Computed values

With r2SCAN, we obtain for Cu2Mg5La (Immm) an imaginary dielectric function ε_2 (interband only) at 0.5 eV of 86, an imaginary dielectric function ε_2 (interband only) at 0.75 eV of 52, an imaginary dielectric function ε_2 (interband only) at 1 eV of 31, an imaginary dielectric function ε_2 (interband only) at 1.25 eV of 27, an imaginary dielectric function ε_2 (interband only) at 1.5 eV of 24 and an imaginary dielectric function ε_2 (interband only) at 2 eV of 14.
Calculations on RhBi (Pnma) with r2SCAN yield an E_f of -0.17 eV/atom.
With r2SCAN+U, we obtain for BiMn3B4O12 (C2) an average Bi Bader charge of 2.08 e, an average Mn Bader charge of 1.92 e, an average B Bader charge of 2.42 e and an average O Bader charge of -1.46 e.
With r2SCAN, we obtain for Ni9Mg2Sr (R-3m) a G of 62.9 GPa, a Young modulus of 163 GPa, a Poisson coefficient of 0.29, a mass density of 6.85 g/cm^3, a bulk modulus of 130 GPa and a universal elastic anisotropy (A_U) of 0.22.
Calculations on AgY6S5 (C2/m) with r2SCAN yield an elastic modulus c44 of 67.1 GPa, an elastic modulus c55 of 66.8 GPa, an elastic modulus c66 of 49.1 GPa, an elastic modulus c15 of -24.1 GPa, an elastic modulus c25 of 24.6 GPa and an elastic modulus c35 of 0.2 GPa.
With r2SCAN shifted to the HSE06 gap + SOC, we obtain for BiAg2YS4 (P2/m) a theoretical absorption onset relative to the band gap of 0.86 eV, a direct absorption onset at α = 10 μm⁻¹ of 2.11 eV, a direct optical absorption coefficient α at λ = 589 nm of 9.1 per μm and an ideal solar cell efficiency for a 0.5 μm thick absorber with direct absorption only of 11.6 %.
Calculations on PaHTe2 (R3m) with r2SCAN+rVV10 yield a zz component of the Pa electric-field-gradient tensor in its principal axis system of 10.6 ×10²¹ V/m², an EFG asymmetry parameter η at the Pa site of 0.00, a zz component of the H electric-field-gradient tensor in its principal axis system of -0.48 ×10²¹ V/m², an EFG asymmetry parameter η at the H site of 0.00, a magnitude of C_Q(H) of 0.033 MHz and a highest-frequency H NQR line of 0.025 MHz.
Calculations on In2CaO4 (Fd-3m) (T = 600 K) with r2SCAN yield a cutoff frequency for 50% of the phonon heat transport of 50 1/cm and a cutoff frequency for 90% of the phonon heat transport of 136 1/cm.
With r2SCAN+rVV10 with HSE06 band edges, we obtain for a 1T-TaS2 contact to single-layer ZrNCl (remark: this method failed a lab check: a barrier's change between two contacts, against spectra) a Schottky barrier Φ_n of 0.667 eV and a Schottky barrier Φ_p of 2.214 eV.
With r2SCAN, we obtain for MoW2NbB4 (Amm2) a density of states at the Fermi level with spin-orbit coupling of 0.34 per eV per atom.
With HSE06 + SOC, we obtain for holes in Ba10P6O24S (P-3) (remark: The holes are so heavy that they may hop rather than move in bands, which the calculation assumes) a thermoelectric power (TEP) at 900 K with doping of 1e+18 per cubic centimetre of 743 uV/K, a thermoelectric power (TEP) at 900 K with doping of 1e+19 per cubic centimetre of 544 uV/K, a thermoelectric power (TEP) at 900 K with doping of 1e+20 per cubic centimetre of 345 uV/K and a thermoelectric power (TEP) at 900 K with doping of 1e+21 per cubic centimetre of 133 uV/K.
With r2SCAN, we obtain for BaLa2SnO6 (R3) (+3% uniaxial strain along [0001], other dimensions held) an ε(0) of 20.2.
Calculations on a neutral Pb self-interstitial in Cr2PbK2O8 (R-3m) (26 atoms/cell) with PBEsol yield a total spin moment per cell of 2 Bohr magnetons and a maximum local spin moment of 0.640 Bohr magnetons.
With r2SCAN, we obtain for Zr3HfO8 (I-42m) an ω_LO,max of 740 1/cm.
With r2SCAN, we obtain for YRh4ZnAl2 (P4/mmm) a resistivity–mean free path product along the worst axis of 26.1 ×10⁻¹⁶ Ω m².
Calculations on AgInCu (P21/m) with PBEsol yield a DOS near E_F (about ±0.2 eV) of 0.255 states/eV per atom, a free-carrier plasma energy averaged over all directions of 7.973 eV and a (ρλ)_avg over directions of 9.849 10⁻¹⁶ Ω m².
With r2SCAN+rVV10 shifted to the HSE06 gap, we obtain for TaICl3 (Immm) a long-wavelength limit of the optical refractive index n_∞ of 2.25, a high-frequency dielectric constant ε_∞ of 5.08, a RI at 589 nm of 2.46, a birefringence in the long-wavelength limit of 0.281, a 589 nm birefringence of 0.351 and a direct absorption onset at α = 1 μm⁻¹ of 2.17 eV.
Calculations on NiTa2Te2O10 (P-1) (at 300 K) with r2SCAN+U yield a median phonon mean free path for heat conduction of 29 nm, a thermal-conductivity-weighted median phonon group velocity of 2.6 km s⁻¹ and a κ-weighted median phonon relaxation time of 11 ps.
With r2SCAN, we obtain for Ag6Au (R-3m) a resistivity–mean free path product along the worst axis of 10.4 ×10⁻¹⁶ Ω m².
With r2SCAN+rVV10, we obtain for cubic BiNa3 a shortest Na–Bi bond length of 3.28 Å and a smallest sodium–sodium separation d_min of 3.28 Å.
With r2SCAN+rVV10, we obtain for Tl2NaAsCl6 (R-3) an electron effective mass of 0.80 m_e.
With r2SCAN, we obtain for Cu2PtAg (P2/c) (+2% biaxial strain parallel to (001)) a longest Pt–X distance (X = first-shell neighbor) of 2.852 Å and a (001) out-of-plane strain of -1.660 %.
With r2SCAN, we obtain for Cu2YBaO5 (P4/mmm) a K_0 of 147 GPa.
With r2SCAN, we obtain for Al4CuNi (P4/mmm) a K_0 of 113 GPa.